1. EuThN₂(0001) slab [R3̄m, rhombohedral]: DFT-r2SCAN r2SCAN activation energy for dissociation of adsorbed H₂ 0.13 eV, Ea(H₂(g) dissociative adsorption, r2SCAN) 0.03 eV, E_ads(dissociated H₂, adjacent fragments, r2SCAN) -1.49 eV, r²SCAN transition state energy for dissociative chemisorption of H₂ -0.09 eV, ΔE_ads of undissociated H₂ at the r²SCAN level -0.22 eV